Calculated properties

Calculations on Ruddlesden-Popper Ba2SnO4 (I4/mmm) (bands: hse06, direction: fastest, kelvin: 228, field: 300, length: 50) with ensemble Monte Carlo (on r2SCAN's valleys corrected by HSE06) yield a Monte Carlo electron mobility along the field at 228 K of 150 cm² V⁻¹ s⁻¹.